| Crystal | Space group | Functional | Heat of formation [eV atom⁻¹] |
|---|---|---|---|
| TiZrGe2Si2 | No. 22 | PBEsol | -0.58 |
| LiRhS2 | No. 166 | PBEsol | -0.82 |